When defect chalcopyrite HgAl2Se4 (I-4) is calculated with DFT-r2SCAN, the Kurtz–Perry effective second-harmonic generation coefficient dKP is 26.7 pm/V, the max. d_SHG (all polarizations parallel) is 36.5 pm/V and the nonlinear optical Miller delta δM is 0.174 pm/V. We ran DFT-r2SCAN on CuScAs2O7 (C2) and found that its Kurtz–Perry effective second-harmonic generation coefficient dKP is 18.9 pm/V, its max. d_SHG (all polarizations parallel) is 34.1 pm/V and its nonlinear optical Miller delta δM is 0.573 pm/V. We ran DFT-r2SCAN on SrHfSi3O9 (P-6c2) and found that its Kurtz–Perry effective second-harmonic generation coefficient dKP is 0.20 pm/V, its max. d_SHG (all polarizations parallel) is 0.30 pm/V and its nonlinear optical Miller delta δM is 0.036 pm/V. When Ga₂TiO₅ (P2₁) is calculated with DFT-r2SCAN, the Kurtz–Perry effective second-harmonic generation coefficient dKP is 1.31 pm/V, the max. d_SHG (all polarizations parallel) is 1.74 pm/V and the nonlinear optical Miller delta δM is 0.036 pm/V. When CaZn₇O₈ (P3m1) is calculated with DFT-r2SCAN, the Kurtz–Perry effective second-harmonic generation coefficient dKP is 7.25 pm/V, the max. d_SHG (all polarizations parallel) is 16.7 pm/V and the nonlinear optical Miller delta δM is 0.231 pm/V. We ran DFT-r2SCAN on Y2AgCuO4 (P-6m2) and found that its Kurtz–Perry effective second-harmonic generation coefficient dKP is 1.27 pm/V, its max. d_SHG (all polarizations parallel) is 1.84 pm/V and its nonlinear optical Miller delta δM is 0.026 pm/V. We ran DFT-r2SCAN on Ag₃TaSe₄ (P4̄3m) and found that its Kurtz–Perry effective second-harmonic generation coefficient dKP is 2.56 pm/V, its max. d_SHG (all polarizations parallel) is 3.50 pm/V, its refractive index is 2.274 and its nonlinear optical Miller delta δM is 0.035 pm/V. When Ca₃Sn₂O₇ (Cmc2₁) is calculated with DFT-r2SCAN, the Kurtz–Perry effective second-harmonic generation coefficient dKP is 0.33 pm/V, the max. d_SHG (all polarizations parallel) is 0.49 pm/V and the nonlinear optical Miller delta δM is 0.016 pm/V. We ran DFT-r2SCAN on Ag₂SiSe₃ (Cc) and found that its Kurtz–Perry effective second-harmonic generation coefficient dKP is 22.8 pm/V, its max. d_SHG (all polarizations parallel) is 35.5 pm/V and its nonlinear optical Miller delta δM is 0.076 pm/V. We ran DFT-r2SCAN on defect chalcopyrite HgGa₂S₄ (I4̄) and found that its Kurtz–Perry effective second-harmonic generation coefficient dKP is 22.1 pm/V, its max. d_SHG (all polarizations parallel) is 30.2 pm/V and its nonlinear optical Miller delta δM is 0.170 pm/V. When BeZnSi₂As₄ (I4̄) is calculated with DFT-r2SCAN, the Kurtz–Perry effective second-harmonic generation coefficient dKP is 43.2 pm/V, the max. d_SHG (all polarizations parallel) is 59.0 pm/V and the nonlinear optical Miller delta δM is 0.054 pm/V. We ran DFT-r2SCAN on HfSeS (P3m1) and found that its Kurtz–Perry effective second-harmonic generation coefficient dKP is 39.6 pm/V, its max. d_SHG (all polarizations parallel) is 59.1 pm/V and its nonlinear optical Miller delta δM is 0.089 pm/V.